Simulation summary

formula & symmetry & system & theory & adsorption energy of N by r2SCAN [eV] & adsorption energy of O by r2SCAN [eV] & adsorption energy of N less that of O by r2SCAN [eV] \\
\hline
hexagonal CoNiP & P$\bar{6}$2m & (11$\bar{2}$1) surface plane & r2SCAN & -0.79 & -0.42 & -0.37 \\